First-principles data

[DFT-r2SCAN] B1 rubidium iodide: C33 = 27.6 GPa, C44 = 3.0 GPa, C66 = 3.0 GPa [experimental value: C44 2.79 GPa (NaCl type, single crystal, 298 K)]
[DFT-r2SCAN] Cu2MgP2 (P-3m1, No. 164): average Bader volume of Mg = 6.1 Å3, average Bader volume of Cu = 12.3 Å3, average Bader volume of P = 23.7 Å3
[r2SCAN+rVV10] Ba3CaS4 (P4/mmm): elastic constant C11 = 83.7 GPa, elastic constant C12 = 43.9 GPa, elastic constant C13 = 17.9 GPa, elastic constant C33 = 112 GPa, elastic constant C44 = 20.3 GPa, elastic constant C66 = 45.9 GPa
[r2SCAN+DMFT at 600 K with a fixed double counting, paramagnetic] Ta4Nb2C5 (C2/m): band gap of the paramagnetic state from DMFT = 0.0 eV, DFT+DMFT mass enhancement factor = 1.03, largest DMFT instantaneous local moment m_inst along the spin quantisation axis = 1.65 μB, maximum single-axis long-lived local moment of the paramagnetic phase from DMFT = 0.05 μB
[r2SCAN+rVV10] C10H12CuN8S2 (P21/c, No. 14): Bader partial charge averaged over Cu sites = 1.18 e, Bader partial charge averaged over C sites = 0.61 e, Bader partial charge averaged over N sites = -1.08 e, Bader partial charge averaged over H sites = 0.09 e, Bader partial charge averaged over S sites = 0.20 e
[r2SCAN with HSE06 band edges] K3SeO4F (I4/mcm, No. 140), H in an interstitial position: transition level ε(+/−) measured from the VBM = 3.75 eV, transition level ε(+/−) measured down from the CBM = 2.46 eV
[r2SCAN+U] Ce4AmO9 (Imm2): n(Am 5f) per atom summed over filled states = 6.2, occupied Am 5f band centre relative to EF = -1.04 eV, n(O 2p) per atom summed over filled states = 4.7, occupied O 2p band centre relative to EF = -3.83 eV
[M06-SX] ordered W0.25Mo0.75Se2 (P-6m2, No. 187), -2% equibiaxial strain in (0001): theoretical minimum vertical band gap = 2.299 eV
[DFT-HSE06] PdBa2F6 (Cmce, No. 64), Ba 3d5/2 core level: core-level binding energy referenced to the VBM = 773.80 eV
[r2SCAN with HSE06 band edges] LiCuO (I4/mmm), Mg on Cu's site: zero-phonon energy for hole capture at a centre of charge 0 = 1.83 eV, Franck-Condon shift dFC for capture of a hole by a center of charge 0 = 0.21 eV, mean phonon energy Eph for capture of a hole by the 0 charge state = 60 meV, S (Huang–Rhys, lower bound) for h⁺ capture at q = 0 = 3.4, classical NMP hole-capture barrier (initial charge state 0) = 3.22 eV, Eem (radiative h⁺ capture, initial charge 0) = 1.63 eV
[DFT-r2SCAN] Zr5Si2Te (I4/mcm): n(Te 5p) per atom summed over filled states = 4.1, occupied Te 5p band centre relative to EF = -4.87 eV
[sX-LDA] RhAgCaH6 (F-43m, No. 216): theoretical band-gap energy = 3.3 eV
[DFT-r2SCAN] ordered Ba0.75Sr0.25 (P-6m2, No. 187): N(E) within ~0.2 eV of EF = 1.512 states/eV per atom, Fermi-surface average of vF = 2.071 10⁵ m/s
[DFT-r2SCAN] largely disordered BeW on an alumina substrate, interfacial oxygen 7 nm⁻² (remark: a learned potential made the glass): work function Φ of the detached electrode = 4.705 eV
[vdW-DF3-opt2] Ta5W (P-3m1), at 16 GPa: atomic volume = 16 Å^3/atom
[r2SCAN+rVV10] Ce2BaSi2S8 (Cc, No. 9): EFG Vzz (Ba) = 6.27 ×10²¹ V/m², (Vxx − Vyy)/Vzz at the Ba site = 0.39, magnitude of the Ba quadrupole coupling constant = 35.8 MHz, frequency of the uppermost Ba NQR line = 18.3 MHz